Simulation summary

Boltzmann equation in r²SCAN+U predicts that Sr₂CuTeO₆ in I4/m (remark: without scattering by spins) has a κ_L,max/κ_L,min at room temperature from the r²SCAN+U phonon BTE of 1.27, a minimum over directions of the lattice thermal conductivity κ_l at room temperature from Boltzmann transport using r2SCAN with a Hubbard U correction of 2.44 W/m-K and a r2SCAN+U direction-averaged lattice thermal conductivity κ_L at room temperature of 2.88 W/m-K.